Simulation summary

1. NaRh2P2 in #139: DFT-r2SCAN volume of the unit cell 177.1 Å³, number of formula units Z 2
2. Rb4CdAsP in #160: PET-OMat-S+D3(BJ) (machine-learned potential) volume of the unit cell (hexagonal axes) 854.8 Å³, number of atoms in the cell 21, volume per atom 40.71 Å³
3. Mg2CdZnTe4 in I-42m: PET-MAD-S 1.6+D3(BJ) (machine-learned potential) volume of the unit cell 1026 Å³, number of formula units Z 4
4. Mo3CrRh4 in I4/mmm: DFT-r2SCAN volume of the unit cell (16 atoms) 226.9 Å³